| compound | space group | functional | result |
|---|---|---|---|
| rhombohedral Na2MnSnI6 | R3, No. 146 | r2SCAN+U+rVV10 | m* of holes parallel to the (001) plane 2.1 mₑ; hole effective mass along the c axis 2.6 mₑ |
| trigonal PbMgTeO6 | P-31c, No. 163 | r2SCAN | m* of holes parallel to the (001) plane 7.6 mₑ; hole effective mass along the c axis 3.9 mₑ |
| orthorhombic BaBAsS4 | Pnma, No. 62 | r2SCAN+rVV10 | hole effective mass along the c axis 1.2 mₑ; effective hole mass parallel to b 2.2 mₑ; m_h* (∥ a) 4.7 mₑ |
| monoclinic RbGeH2 | C2, No. 5 | r2SCAN+rVV10 | hole effective mass at 8° from the c axis 1.1 mₑ; m_h at 8° to the (100) plane normal 7.4 mₑ; effective hole mass parallel to b 7.5 mₑ |
| triclinic C9H12N6OS | P-1, No. 2 | r2SCAN+rVV10 | effective mass of holes in a direction inclined at 9° to [101] 3.0 mₑ; effective mass of holes in a direction inclined at 3° to [11−1] 7.0 mₑ; hole effective mass m_h* at 24° from [010] 18 mₑ |
| monoclinic Cs2PbCd2S4 | C2/m, No. 12 | r2SCAN+rVV10 | effective hole mass parallel to b 0.91 mₑ; hole effective mass along the c axis 1.6 mₑ; m_h* normal to the bc plane 3.5 mₑ |
| triclinic C13H16O2 | P-1, No. 2 | r2SCAN+rVV10 | effective mass of holes in a direction inclined at 29° to [1−11] 3.3 mₑ; effective mass of holes in a direction inclined at 21° to [110] 5.1 mₑ; effective mass of holes in a direction inclined at 11° to [1−1−1] 9.2 mₑ |
| monoclinic C8H7NO2 | P21, No. 4 | r2SCAN+rVV10 | hole effective mass at 4 degrees from the crystallographic a direction 2.3 mₑ; hole mass 4° off the ab-plane normal 10 mₑ; effective hole mass parallel to b 14 mₑ |
| BaTiSi2O7 | C2 | r2SCAN | effective mass of holes in a direction inclined at 13° to [101] 1.4 mₑ; effective hole mass parallel to b 2.2 mₑ; effective mass of holes in a direction inclined at 10° to [10−1] 6.3 mₑ |
| monoclinic K3ScTe3 | C2/m, No. 12 | r2SCAN+rVV10 | m_h at 18° to the (100) plane normal 1.8 mₑ; effective hole mass parallel to b 2.3 mₑ; hole effective mass at 18° from the c axis 11 mₑ |
| TlAgIn2Cl8 | R-3 | r2SCAN+rVV10 | m* of holes parallel to the (001) plane 9.5 mₑ; hole effective mass along the c axis 29 mₑ |
| monoclinic gadolinium zirconate (Gd2Zr2O7) | C2/m, No. 12 | r2SCAN | effective mass of holes in a direction inclined at 8° to [10−1] 1.3 mₑ; effective hole mass parallel to b 3.4 mₑ; effective mass of holes in a direction inclined at 5° to [101] 10 mₑ |
| monoclinic LaTeO4Cl | C2/m, No. 12 | r2SCAN | hole effective mass along the c axis 0.74 mₑ |
| monoclinic antimony phosphate (SbPO4) | P21/m, No. 11 | r2SCAN+rVV10 | effective hole mass parallel to b 0.68 mₑ; hole mass 2° off the ab-plane normal 0.86 mₑ; hole effective mass at 2 degrees from the crystallographic a direction 2.5 mₑ |
| YO(NO3) | Aem2 | r2SCAN+rVV10 | effective hole mass parallel to b 1.4 mₑ; m_h* (∥ a) 5.1 mₑ; hole effective mass along the c axis 12 mₑ |
| Cr2TcAsO6 | P1 | r2SCAN+U | effective hole mass at 19 degrees from the direction perpendicular to the a–c plane 3.1 mₑ; effective mass of holes in a direction inclined at 8° to [11−1] 6.4 mₑ; effective mass of holes in a direction inclined at 15° to [101] 15 mₑ |
| trigonal Na2Ti(PO4)2 | P-3, No. 147 | r2SCAN | m* of holes parallel to the (001) plane 7.7 mₑ; hole effective mass along the c axis 4.7 mₑ |
| tetragonal CsRb2SbSe4 | I-4, No. 82 | r2SCAN+rVV10 | m* of holes parallel to the (001) plane 1.8 mₑ; hole effective mass along the c axis 3.9 mₑ |
| Sr2La2CoW2O12 | R-3m | r2SCAN+U | m* of holes parallel to the (001) plane 2.4 mₑ |
| monoclinic C10H9BrO3 | P21, No. 4 | r2SCAN+rVV10 | effective hole mass parallel to b 4.2 mₑ; m_h* (∥ a) 7.3 mₑ |
| Rb2ReBr2Cl4 | I4/mmm | r2SCAN+rVV10 | m* of holes parallel to the (001) plane 1.6 mₑ |
| C6H13InO3 | P1 | r2SCAN+rVV10 | hole effective mass m_h* at 7° from [010] 11 mₑ; effective mass of holes in a direction inclined at 19° to [101] 30 mₑ; effective mass of holes in a direction inclined at 14° to [10−1] 36 mₑ |
| Na2SrCl4 | Cmcm | r2SCAN+rVV10 | hole effective mass along the c axis 1.4 mₑ; effective hole mass parallel to b 3.8 mₑ; m_h* (∥ a) 5.3 mₑ |
| monoclinic C6H6N2O | P21/c, No. 14 | r2SCAN+rVV10 | hole mass 15° off the ab-plane normal 3.3 mₑ; effective hole mass parallel to b 15 mₑ; hole effective mass at 15 degrees from the crystallographic a direction 20 mₑ |